First-principles data

* ZrTa5Nb4 (P4/mmm): r2SCAN formation enthalpy 0.04 eV/atom
* Pt2Te3 (R-3m): r²SCAN+rVV10 average linear thermal expansivity at T = 300 K 10.3 ppm/°C, mean linear CTE at 300 K (full QHA) 11.5 ppm/°C, electronic part of the thermal expansion 0.2 ppm/°C, mode-averaged Grüneisen parameter ⟨γ⟩ at T = 300 K 0.91, thermal pressure coefficient γ_V at 300 K 1.5 MPa/K, volumetric expansion from zero-point vibrations relative to the static lattice 0.23 % of volume
* type-A CoSi2 contact on Si(111), CoSi2(111)∥Si(111), with C dopant atoms on interfacial Si sites, 1.95×10¹⁴ per cm²: r2SCAN (remark: another sort of site lies lower; the contact is strongly strained; a lone dopant may differ; an idealized interface; this method failed its lab check) ΔE (substituting for Si in bulk CoSi2, relative to the main interface site) 1.73 eV
* BaCaIr2N2 (P-4m2): r2SCAN real relative permittivity (n² − k²) at 633 nm -1.8, imaginary relative permittivity (2nk) at 633 nm 4.6
* lambda-MoFe2: r2SCAN N(E_F) 0.70 per eV per atom
* CaAuP (P63/mmc): r2SCAN formation enthalpy -1.01 eV/atom
* BaCu2S2 (I41/amd), -3% biaxial strain in the (001) plane: PBEsol (remark: doubtful) one-third of the trace of the high-frequency dielectric tensor 6.555, n_∞ (orientational average) 2.560
* YAgTeSe (Cmm2): r²SCAN+rVV10 effective mass of holes in the b direction 0.36 m₀, m*_h,∥c 0.50 m₀, hole effective mass along a 0.74 m₀
* Ba2TmCu3O6 (P4/mmm), (102) surface, ending in O over Cu (out of CuO), O and Ba, from the bulk band edges: r2SCAN (remark: 4f levels left out) E_vac − E_VBM 4.04 eV
* DyP (Fm-3m): r2SCAN elastic constant C11 219 GPa, elastic constant C12 29.2 GPa, elastic constant C44 52.3 GPa
* NbP2NCl12 (C2/c): r²SCAN with spin–orbit coupling SOC-induced valence-band spin splitting 0.00 meV, valence-band spin-splitting coefficient α 0.00 eV Å, spin-orbit-induced spin splitting in the conduction band 0.00 meV, conduction-band spin-splitting coefficient α 0.00 eV Å
* Y4PtAg3 (Pmm2): r2SCAN (remark: metallic, and in good metals electrons carry most of the heat) B/G ratio 5.33, speed of longitudinal sound waves 3.53 km/s, transverse elastic wave velocity v_t 1.37 km/s, mean sound velocity v_m 1.55 km/s, θ_D 160 K, minimum lattice thermal conductivity κ_min 0.42 W m⁻¹ K⁻¹